## cubic ScNiSb (F$\bar{4}$3m), on the lattice of LuNiSb
GGA-PBEsol results
remark: doubtful: the gap is so narrow that the bands may be inverted
m$_e$*: 0.84 m0

## antifluorite Li2Se (Fm-3m)
GGA-PBEsol results
m$_e$*: 0.37 m0